{"formula": "monoclinic La3Ca2Ge5", "sg": "P2_1/c", "xc": "PET-MAD, harmonic, on a structure that the potential relaxed and DFT didn't", "lowest Γ-point optical phonon frequency from a machine-learned potential (negative if imaginary) [cm⁻¹]": 40, "ML-potential frequency of the top Gamma-point phonon excluding the LO shift [cm⁻¹]": 219, "lowest phonon frequency at cell-doubling wavevectors from a machine-learning potential (negative if imaginary) [cm⁻¹]": 24, "MLIP minimum phonon frequency ω_min (negative if imaginary, otherwise 0) [cm⁻¹]": 0, "highest phonon frequency from a machine-learned interatomic potential [cm⁻¹]": 220, "MLIP-predicted mean phonon wavenumber [cm⁻¹]": 122}